Simulation summary

Compound  Space group  Method  Result
orthorhombic Be1 Se2 Zn1  Pmn2_1, orthorhombic  GGA-PBEsol  volume of the unit cell (8 atoms) 155.6 Å³; volume per atom 19.45 Å³
monoclinic As2 Na1 O7 Sc1  C2, monoclinic  MACE-MPA-0 (machine-learned potential)  volume of the unit cell (22 atoms) 300.9 Å³